Ni4GaP (space group Pmc21); r2SCAN; convex hull distance ΔE$_{hull}$: 53 meV per atom; cohesive energy E$_{c}$: 4.55 eV per atom; electronic density of states at the Fermi level N(E$_{F}$): 0.29 per eV per atom; band-structure Sommerfeld coefficient γ$_{band}$: 4.20 mJ/(mol K²); mass per unit volume: 8.16 g/cc